Calculated properties

1. MnMoP2 (space group P-6m2, hexagonal), at 3 GPa: GGA-PBEsol theoretical energy band gap 0.00 eV
2. laitakarite (Bi4Se3) (space group R-3m, rhombohedral): HSE06 hybrid DFT theoretical energy band gap 0.00 eV
3. (C3H3N3)2(I2) (space group P-1): HSE06 hybrid DFT theoretical energy band gap 3.36 eV
4. Cs9Ni8O17 (space group P-1, triclinic): r2SCAN meta-GGA theoretical energy band gap 0.21 eV